Calculated properties

Q: What does DFT (r2SCAN) give for ordered W1.5Mo1.5Sn0.5Ge0.5 [R3]?
A: The phonon-limited basal-plane resistivity at room temperature is 18.14 uOhm cm, the c-axis electron-phonon resistivity at room temperature is 18.06 uOhm cm, the electron-phonon coupling constant λ is 0.458 and the conduction-electron mean free path at room temperature is 6.145 nm.

Task: estimate the r2SCAN+rVV10 result for Ca5GeSe6 [C2/m].
Answer: G 36.8 GPa, Young modulus 90.2 GPa, Poisson's ratio ν 0.23, mass per unit volume 4.09 g/cm³, bulk modulus B 55.2 GPa and universal anisotropy factor AU 0.60